Computed values

Task: estimate the SevenNet-l3i5 (machine-learned potential) result for monoclinic SrZn$_2$Bi$_2$ (C2/m, #12).
Answer: cell volume V 305.0 Å³ and number of atoms in the cell 10

Task: estimate the DFT-PBEsol result for PbSn2ZnTe4 (Pmm2).
Answer: cell volume V 239.1 Å³ and number of formula units Z 1

Q: What does r²SCAN+U give for Rb2CeCrO4 (P-3m1)?
A: The cell volume V is 128.3 Å³, the number of atoms in the cell is 8 and the volume per atom is 16.04 Å³.

Task: estimate the DFT (r2SCAN) result for triclinic Ba$_2$V$_2$Se$_5$ (P-1, #2).
Answer: cell volume V 1989 Å³ and number of atoms in the cell 72

Q: What does r²SCAN+rVV10 give for monoclinic In$_2$Zr$_3$Te$_6$ (C2/m, #12)?
A: The cell volume V is 676.1 Å³, the number of formula units Z is 2 and the volume per atom is 30.73 Å³.

Q: What does optB86b-vdW give for triclinic Ba$_2$B$_{10}$O$_{17}$ (P-1, #2)?
A: The cell volume V (Z = 2) is 617.1 Å³ and the volume per atom is 10.64 Å³.

Q: What does DFT (r2SCAN) give for In2N (P-3m1)?
A: The cell volume V (Z = 2) is 119.6 Å³.

Q: What does HSE06+D3 give for trigonal Hg$_3$SiS$_2$F$_6$ (P-3m1, #164)?
A: The cell volume V (12 atoms) is 216.9 Å³ and the volume per atom is 18.08 Å³.

Task: estimate the hybrid DFT (HSE06) result for tetragonal Ag$_2$CuAl (P4/mmm, #123).
Answer: cell volume V 62.05 Å³, number of formula units Z 1 and volume per atom 15.51 Å³

Task: estimate the SCAN+rVV10 result for CdIn2PbO6 (R3).
Answer: cell volume V (hexagonal axes) 397.2 Å³ and number of atoms in the cell 30

Q: What does SCAN give for ZnSe?
A: The cell volume V is 179.2 Å³, the number of atoms in the cell is 8 and the volume per atom is 22.39 Å³.

Q: What does Stillinger-Weber (force field) give for wurtzite HgSe?
A: The cell volume V (Z = 2) is 112.6 Å³ and the volume per atom is 28.15 Å³.

Q: What does hybrid DFT (HSE06) give for MgAgAlSe3 (Cc)?
A: The cell volume V (24 atoms) is 607.3 Å³.

Q: What does vdW-DF3-opt2 give for alpha-CoI$_2$?
A: The cell volume V (3 atoms) is 79.86 Å³.

Q: What does SevenNet-l3i5 (machine-learned potential) give for 2H-AlP?
A: The cell volume V (Z = 2) is 83.44 Å³.

Q: What does r²SCAN+rVV10 give for AuAlTe2 (I-42m)?
A: The cell volume V is 497.0 Å³, the number of formula units Z is 4 and the volume per atom is 31.06 Å³.

Task: estimate the SevenNet-l3i5 (machine-learned potential) result for Mg2TiZn6 (P6/mmm).
Answer: cell volume V 147.1 Å³ and number of atoms in the cell 9

Q: What does MS0 give for tetragonal SrAg$_2$Se$_2$ (I4/mmm, #139)?
A: The cell volume V (Z = 2) is 233.8 Å³ and the volume per atom is 23.38 Å³.

Task: estimate the DFT (r2SCAN) result for Zr$_2$TlC MAX phase.
Answer: cell volume V 148.4 Å³ and number of formula units Z 2

Q: What does r²SCAN+rVV10 give for WMoSe4 (P-6m2)?
A: The cell volume V is 124.1 Å³ and the number of formula units Z is 1.

Task: estimate the DFT (r2SCAN) result for Rb2NiF5 (P4/mmm).
Answer: cell volume V 143.8 Å³, number of atoms in the cell 8 and volume per atom 17.97 Å³

Q: What does DFT (r2SCAN) give for trigonal Na$_4$Hf$_5$O$_{12}$ (P-3m1, #164)?
A: The cell volume V (21 atoms) is 292.5 Å³ and the volume per atom is 13.93 Å³.

Q: What does SevenNet-l3i5 (machine-learned potential) give for Ge3Si (P63mc)?
A: The cell volume V is 182.7 Å³, the number of atoms in the cell is 8 and the volume per atom is 22.84 Å³.

Task: estimate the DFT (r2SCAN) result for perovskite CaCoH$_3$.
Answer: cell volume V 43.75 Å³, number of atoms in the cell 5 and volume per atom 8.750 Å³